Simulation summary

Q: What does r2SCAN+U+rVV10 give for CoAuF6 in P-1, No. 2?
A: The total magnetic moment is 0.00 μB/formula unit.

Task: estimate the DFT-r2SCAN result for Bi2WO6 (bismuth tungstate) in C2/c, No. 15.
Answer: magnetic moment per formula unit 0.00 μB

Q: What does DFT-r2SCAN give for CaMgCu2As2 in P21/m?
A: The magnetic moment is 0.00 μB/formula unit.

Q: What does r2SCAN+U give for GaTiO3 in P-31m?
A: The net moment is 0.00 μB/formula unit.

Task: estimate the DFT-PBE result for Pt2Re2S7Se in P3m1 (remark: another spin order may be lower).
Answer: total magnetic moment per formula unit 0.66 μB

Q: What does DFT-r2SCAN give for KAgNpS3 in Cmcm, No. 63?
A: The total moment μ_tot is 3.0 μB per formula unit.

Q: What does DFT-r2SCAN give for CaHfO in Pmmn, No. 59?
A: The magnetic moment per formula unit is 0.00 μB.

Q: What does SCAN give for Na3MoN3 in C2/m, No. 12?
A: The net moment is 0.00 μB/formula unit.

Q: What does DFT-PBE give for VSiCSn in P3m1, No. 156 (remark: another spin order may be lower)?
A: The net magnetic moment is 3.27 μB per formula unit.

Q: What does DFT-r2SCAN give for BaB4O7 (barium tetraborate) in Ama2, No. 40?
A: The magnetic moment per formula unit is 0.00 μB.

Task: estimate the DFT-PBE result for cubic iron(II,III) oxide (remark: not the ground state).
Answer: net magnetic moment 13.53 μB/formula unit

Q: What does DFT-r2SCAN give for Ti2Mo2C3P in P63/mmc, No. 194?
A: The net moment is 0.00 μB/formula unit.

Task: estimate the DFT-r2SCAN result for LiMgRhPd in P3m1, No. 156.
Answer: total spin moment per formula unit 0.00 μB

Task: estimate the DFT-r2SCAN result for Li2InGe in Fm-3m, No. 225.
Answer: magnetic moment 0.00 μB/formula unit

Task: estimate the r2SCAN+rVV10 result for ZnZrNb2O8 in P2, No. 3.
Answer: net moment 0.00 μB/formula unit

Task: estimate the DFT-PBEsol result for NbMn in Cmmm, No. 65 (remark: another spin order may be lower).
Answer: total magnetic moment per formula unit 0.51 Bohr magnetons

Q: What does r2SCAN+rVV10 give for TlCeMgS3 in Pnma, No. 62?
A: The net magnetic moment is 1.00 μB per formula unit.

Q: What does r2SCAN+rVV10 give for BeNiHfS4 in P3m1?
A: The net magnetic moment is 0.05 μB per formula unit.

Task: estimate the DFT-r2SCAN result for Ba4CoO5 in P4/nmm, No. 129.
Answer: net moment per formula unit 0.00 μB

Task: estimate the r2SCAN+rVV10 result for Zr5TiO12 in Pc, No. 7.
Answer: total spin moment 0.00 μB/formula unit

Q: What does DFT-HSE06 give for Th3P4-type Th3As4?
A: The total spin moment is 0.00 μB/formula unit.

Task: estimate the r2SCAN+rVV10 result for CdGa2Se4 (cadmium gallium selenide) in R3, No. 146.
Answer: total magnetic moment per formula unit 0.00 Bohr magnetons

Task: estimate the SCAN result for Ba2ZrRuO6 in Fm-3m, No. 225.
Answer: total spin moment 0.00 μB per formula unit

Task: estimate the DFT-r2SCAN result for ScNi4Si in Cccm, No. 66.
Answer: net magnetic moment 0.00 μB/formula unit